Calculations on orthorhombic O4RhSb (Cmmm, no. 65) with HSE06 yield a calculated band gap of 1.03 eV.
Calculations on tetragonal AgAuCl6Cs2 (I4/mmm, no. 139) with HSEsol yield a calculated band gap of 1.80 eV.
Calculations on triclinic FrNiP (P-1, no. 2) with HSE06 yield a calculated band gap of 0.00 eV.
Calculations on orthorhombic GaO (Immm, no. 71) with HSE06 yield a calculated band gap of 3.06 eV.